Simulation summary

crystal  symmetry  functional  electron effective mass m* [m_e]
CsZnAlF6  Imma, No. 74  DFT-r2SCAN  0.52